Computed values

CoAlB3O7(OH) in Cmce
functional: r2SCAN
magnetic moment: 0.00 Bohr magnetons per atom

β-V4As3
functional: r2SCAN
magnetic moment: 0.00 Bohr magnetons per atom

full-Heusler ScCo2Si
functional: r2SCAN
magnetic moment: 0.00 Bohr magnetons per atom

Na2Ba2O3 in P63/mmc
functional: r2SCAN+rVV10
magnetic moment: 0.00 Bohr magnetons per atom

MgPTe3 in C2/m
functional: r2SCAN+rVV10
magnetic moment: 0.00 Bohr magnetons per atom

RaSn2O5 in C2/c
functional: HSE06
magnetic moment: 0.00 Bohr magnetons per atom

AmPd2Pt3 in P6/mmm
functional: r2SCAN
magnetic moment: 0.00 Bohr magnetons per atom

La2CrNiO6 in R-3
functional: PBEsol
magnetic moment: 0.40 Bohr magnetons per atom

A15 V3Ga
functional: MS-B86bl
magnetic moment: 0.35 Bohr magnetons per atom

Ta3NbSi2 in Cmmm
functional: PBEsol
magnetic moment: 0.00 Bohr magnetons per atom

Mg2CoSn in P6_3/mmc
functional: r2SCAN
magnetic moment: 0.00 Bohr magnetons per atom

GdFe4B in P6/mmm
functional: r2SCAN
magnetic moment: 0.23 Bohr magnetons per atom

CdSiAs2 in Pna2_1
functional: HSEsol
magnetic moment: 0.00 Bohr magnetons per atom

Ti2NbO5 in P1
functional: r2SCAN+U
remark: the magnetic order is undecided
magnetic moment: 0.12 Bohr magnetons per atom

FeIr3 in C2/m
functional: r2SCAN
magnetic moment: 0.00 Bohr magnetons per atom

Zr4Co2In4Sn in P2/m
functional: r2SCAN
magnetic moment: 0.00 Bohr magnetons per atom

Fe2GaSi in P4/mmm
functional: MS-B86bl
magnetic moment: 0.00 Bohr magnetons per atom

Hf2Sb in I4/mmm
functional: r2SCAN
magnetic moment: 0.00 Bohr magnetons per atom

Tl2HgSnSe4 in I-42m
functional: r2SCAN
magnetic moment: 0.00 Bohr magnetons per atom

L12 TaRh3
functional: BEEF-vdW
magnetic moment: 0.00 Bohr magnetons per atom

VZnGa in P6_3/mmc, pressure: 1.5 GPa
functional: OFR2
magnetic moment: 0.40 Bohr magnetons per atom

AlTiNS2 in Pm
functional: r2SCAN+rVV10
remark: the magnetic order is undecided
magnetic moment: 0.00 Bohr magnetons per atom

Cd2Fe(PO4)2 in P-1
functional: r2SCAN+U
magnetic moment: 0.00 Bohr magnetons per atom

Nb3Ge2 in P6_3/mcm
functional: r2SCAN
magnetic moment: 0.00 Bohr magnetons per atom

ZrTiFeAl3 in R3m
functional: WC
magnetic moment: 0.25 Bohr magnetons per atom

ScTiCuGa in F-43m
functional: r2SCAN
magnetic moment: 0.00 Bohr magnetons per atom

Mg2FePN4 in Fmm2
functional: MS-B86bl
magnetic moment: 0.00 Bohr magnetons per atom

Ti6VGa in Amm2
functional: r2SCAN
magnetic moment: 0.00 Bohr magnetons per atom

HfRh2Co in P4/mmm
functional: LDA
remark: doubtful: it relaxed to a cell whose proportions differ from the given one's by over 8%
magnetic moment: 0.00 Bohr magnetons per atom

CsYPuBr6 in P-31c
functional: r2SCAN+rVV10
magnetic moment: 0.67 Bohr magnetons per atom

Mn2Ru in P6_3/mmc
functional: r2SCAN
magnetic moment: 0.00 Bohr magnetons per atom

CoFe in Cmme
functional: WC
magnetic moment: 2.07 Bohr magnetons per atom
experiment: CoFe (ordered CsCl type, Pm-3m): saturation moment per atom 2.5 μB (298 K, atomically ordered, approximate value)